* Nb₃HfSi₂C₆ [P3m1, no. 156]: HSE06 unit cell volume (12 atoms) 156.9 Å³
* CdTlSbBr₆ [P312, no. 149]: GGA-PBEsol volume of the unit cell (Z = 1) 313.0 Å³
* La₃As₂Te [Immm, no. 71]: vdW-DF3-opt1 unit cell volume (Z = 2) 362.9 Å³
* PtPdSTe [Pmm2, no. 25]: GGA-PBEsol unit cell volume (4 atoms) 88.25 Å³
* Ti3Fe2Pd [P4/mmm]: HSEsol unit cell volume 79.28 Å³, number of formula units Z 1
* wolframite-type MgWO4 [P2/c]: GGA-PBEsol volume of the conventional unit cell (12 atoms) 131.4 Å³
* KC₆HO₄Cl₂·2H₂O [P2₁/c, no. 14]: r²SCAN+rVV10 cell volume V 912.0 Å³, number of formula units Z 4
* Pd₂GdGe₂ [Fmmm, no. 69]: SevenNet-0 (machine-learned potential) cell volume V (20 atoms) 377.4 Å³
* Cr₃CaRb₄Cl₁₂ [R3̄, no. 148]: r²SCAN+rVV10 volume of the unit cell (hexagonal axes) 1551 Å³, number of atoms in the cell 60, volume per atom 25.85 Å³
* In₄Rb₄As₃P [P1, no. 1]: HSE06 unit-cell volume 394.8 Å³, number of formula units Z 1
* SnHgLa₄Ag₂ [Pmmm, no. 47]: HISS unit cell volume (Z = 1) 236.3 Å³
* Ga₇P₂Bi₄Sb [R3m, no. 160]: HSE06 volume of the unit cell (hexagonal axes) 1178 Å³, number of atoms in the cell 42